[r²SCAN] monoclinic NiCu4Al5 (C2/m): shear modulus = 78.2 GPa, Young's modulus (Y) = 196 GPa, lateral contraction ratio ν = 0.26, calculated density = 5.54 g/cm³, bulk modulus of elasticity = 133 GPa, universal elastic anisotropy index = 0.22
[GGA-PBEsol] rhombohedral Ca6Ta7N14(10-11) surface (R-3): work function = 2.65 eV
[HSE] tetragonal Au3PS4 (I-42m) (remark: doubtful): computed bandgap energy = 0.72 eV
[r²SCAN] orthorhombic La2RhZn3 (Pmm2): electronic DOS at the Fermi energy = 0.73 per eV per atom
[r²SCAN] BiGaO3 (Pmc21): average volume of bismuth atoms by Bader partitioning = 18.4 Å³, average volume of gallium atoms by Bader partitioning = 7.8 Å³, average volume of oxygen atoms by Bader partitioning = 12.7 Å³
[r²SCAN] monoclinic Ni5Ge3 (C2/c), at 300 K (remark: metallic, and in good metals electrons carry most of the heat; the lattice part leaves out scattering by electrons, so may be too high): carrier thermal conductivity LσT at 300 K calculated with PBEsol = 21 W/m-K, lattice thermal conductivity (κ_l) along [100] = 1.5 W/m-K, lattice thermal conductivity along [010] = 1.5 W/m-K, lattice thermal conductivity along the c axis = 1.4 W/m-K
[r²SCAN] hexagonal Zr5Ga3S (P63/mcm): L* (CIELAB colour) = 76, a* = 1, color parameter b* = 4, C*_ab = 4
[r²SCAN] LaAu3Ga3 (Pmmn): plasma frequency = 4.40 eV, Fermi velocity v_F (rms) = 6.99 ×10⁵ m/s, bulk resistivity × electron mean free path = 19.1 ×10⁻¹⁶ Ω m², smallest intraband plasma frequency = 3.96 eV, largest principal plasma frequency = 4.97 eV, best-axis ρλ = 15.5 ×10⁻¹⁶ Ω m²
[r²SCAN+rVV10] Ca3PbS4 (R-3m): volume = 23.7 Å^3/atom
[r²SCAN] CoPdPt (Cmcm) (remark: metallic, and in good metals electrons carry most of the heat): K/μ = 2.72, longitudinal sound velocity = 4.69 km/s, shear wave velocity = 2.33 km/s, average speed of sound = 2.62 km/s, Debye temperature (Θ_D) = 324 K, minimum lattice thermal conductivity = 0.90 W/m-K
[r²SCAN+U] monoclinic RbUF5 (P21/c): ⟨q_Bader⟩(Rb) = 0.93 e, ⟨q_Bader⟩(U) = 2.91 e, ⟨q_Bader⟩(F) = -0.77 e
[r²SCAN] tetragonal CeGa2Al2 (I4/mmm): 450 nm reflectance = 59 %, 550 nm reflectance = 55 %, 633 nm reflectance = 56 %, 650 nm reflectance = 56 %
[r²SCAN] Rb8Tl11 (R-3c): bulk elastic modulus = 10 GPa
[r²SCAN] orthorhombic Y3BS6 (Cmc21): C11 = 139 GPa, C12 = 41.7 GPa, C13 = 50.1 GPa, C22 = 113 GPa, C23 = 35.5 GPa, C33 = 138 GPa
[HSE06+SOC] monoclinic BeP2 (C2/c): undoped Seebeck coefficient along the best-conducting direction at 900 K = 30 uV/K, intrinsic thermopower along the second most conductive direction at 900 K = 86 uV/K, Seebeck coeff. (intrinsic, 3rd most conductive direction, 900 K) = -20 uV/K
[Stillinger-Weber (force field)] tetragonal Hg3Zn2S5 (I-4m2): volume = 22.8 Å^3/atom